DFT results

crystal, space group, case, functional, result
YZnGa2, "Cmcm, #63", -, r2SCAN, energy above hull 97 meV/atom; cohesive energy 3.34 eV/atom; states at Fermi level 0.35 per eV per atom; unenhanced Sommerfeld coefficient 3.28 mJ/(mol K²); density 6.50 g/cm³
Ta2Ru3Zn, "P4/mmm, #123", -, r2SCAN, energy above hull 0.0 meV/atom; cohesive energy 6.51 eV/atom; states at Fermi level 0.27 per eV per atom; unenhanced Sommerfeld coefficient 3.90 mJ/(mol K²); density 13.47 g/cm³; formation energy with spin-orbit coupling -0.472 eV/atom
Fe2CoIr3, "Cmmm, #65", -, r2SCAN, energy above hull 79 meV/atom; cohesive energy 5.97 eV/atom; states at Fermi level 0.40 per eV per atom; unenhanced Sommerfeld coefficient 5.70 mJ/(mol K²); density 15.65 g/cm³; formation energy with spin-orbit coupling -0.060 eV/atom
MoAl2 (001) surface, "Cmcm, #63", 5.5 Å thick, PBEsol+DMFT, electronic heat capacity coefficient γ 9.975 mJ/(mol K²)